Simulation summary

1. ScMg6Ag (P-6m2): r²SCAN bulk resistivity times mean free path along the axis where the product is largest 21.5 ×10⁻¹⁶ Ω m²
2. YbPdAuSi₂ (I4̄m2): r²SCAN bulk resistivity times mean free path along the axis where the product is largest 13.4 ×10⁻¹⁶ Ω m²